When tetragonal Ga₈IrZr₂ [P4/mmm] is calculated with r²SCAN, the unit cell volume is 188.0 Å³ and the number of atoms in the cell is 11.

We ran MACE-MPA-0 (machine-learned potential) on monoclinic V₅MgO₁₂ [C2] and found that its unit cell volume (Z = 2) is 514.3 Å³.

When triclinic SnGaBi₂Te₆ [P1̄] is calculated with r²SCAN+rVV10, the unit cell volume (Z = 2) is 676.4 Å³.

We ran r²SCAN+rVV10 on Cu3VTe2Se2 [Cmm2] and found that its unit cell volume is 369.4 Å³ and its number of atoms in the cell is 16.

We ran MACE-MPA-0 (machine-learned potential) on hexagonal zirconium monoxide and found that its unit cell volume is 78.85 Å³ and its number of formula units Z is 3.

When monoclinic PtPdSr₂P₂ [Pc] is calculated with GGA-PBEsol, the unit cell volume (12 atoms) is 251.4 Å³.

When A15 W3Si [Pm-3n] is calculated with GGA-PBEsol, the unit cell volume (8 atoms) is 117.9 Å³.

When KBeH3 [Pnma] is calculated with r²SCAN+rVV10, the unit cell volume (Z = 4) is 257.0 Å³.

We ran PET-OMat-S+D3(BJ) (machine-learned potential) on trigonal ordered InTe₀.₂₅Se₀.₂₅S₀.₅ [P3m1] and found that its unit cell volume is 464.1 Å³ and its number of atoms in the cell is 16.

We ran r²SCAN on ErNiIn [P-62m] and found that its unit cell volume is 174.5 Å³, its number of atoms in the cell is 9 and its volume per atom is 19.39 Å³.

When orthorhombic Bi₂Ru [Pnnm] is calculated with HSE, the unit cell volume (6 atoms) is 140.8 Å³ and the volume per atom is 23.46 Å³.

We ran r²SCAN on V2TcRu [Fm-3m] and found that its unit cell volume is 215.7 Å³, its number of formula units Z is 4 and its volume per atom is 13.48 Å³.

When monoclinic ordered AlSb₀.₇₅As₀.₂₅ [P2₁] is calculated with GGA-PBEsol, the unit cell volume (16 atoms) is 399.0 Å³.

We ran MACE-MPA-0 (machine-learned potential) on tetragonal AlTaHf₂ [P4/mmm] and found that its unit cell volume is 76.45 Å³ and its number of formula units Z is 1.

We ran r²SCAN on monoclinic PtAgF₆ [C2/c] and found that its unit cell volume (32 atoms) is 441.3 Å³.

When AlCu [R-3m] is calculated with GGA-PBEsol, the unit cell volume (hexagonal axes, Z = 3) is 79.92 Å³.

We ran GGA-PBEsol on rhombohedral PtNi [R3̄m] and found that its unit cell volume (hexagonal axes, Z = 3) is 78.16 Å³.

When tetragonal GaLi₈ [I4/mmm] is calculated with PET-OMat-S (machine-learned potential) (remark: doubtful: it relaxed to a cell whose proportions differ from the given one's by over 8%), the unit cell volume is 324.1 Å³ and the number of formula units Z is 2.

We ran DFT-LDA on CdCl2-type NiI2 [R-3m] and found that its unit cell volume (hexagonal axes) is 226.0 Å³, its number of atoms in the cell is 9 and its volume per atom is 25.11 Å³.

We ran HSE on tetragonal Ga₂BeSiN₄ [I4̄2m] and found that its unit cell volume is 156.4 Å³, its number of atoms in the cell is 16 and its volume per atom is 9.774 Å³.

We ran r²SCAN on monoclinic InAl₃Zn₂Si₂N₈ [C2] and found that its unit cell volume is 348.8 Å³ and its number of formula units Z is 2.

When tetragonal Ag₂KBN₂ [I4/mmm] is calculated with PET-OMat-S (machine-learned potential), the unit cell volume is 186.0 Å³ and the number of formula units Z is 2.

We ran GGA-PBE on wurtzite InP [P63mc] and found that its unit cell volume is 105.8 Å³, its number of formula units Z is 2 and its volume per atom is 26.44 Å³.

When orthorhombic AlGaCuHf [Pmmm] is calculated with r²SCAN, the unit cell volume (Z = 1) is 62.63 Å³.